Simulation summary

Sc3PSe2 (C2/m) by r2SCAN -> mean interband ε2 from 800 to 2500 nm 14
CuAuSn2Se4 (Fmm2) by r2SCAN+rVV10 -> mean interband ε2 from 800 to 2500 nm 18
MgTa2Ni9 (P4/mmm) by r2SCAN -> mean interband ε2 from 800 to 2500 nm 35
Pd12In3Sn (P4/mmm) by r2SCAN -> mean interband ε2 from 800 to 2500 nm 30
Ti4SnGeN2 (P-6m2) by r2SCAN -> mean interband ε2 from 800 to 2500 nm 36
LaRuAl3 (P63/mmc) by r2SCAN -> mean interband ε2 from 800 to 2500 nm 29
hcp Tm by r2SCAN -> mean interband ε2 from 800 to 2500 nm 22
MoPdPt14 (P4/mmm) by r2SCAN -> mean interband ε2 from 800 to 2500 nm 95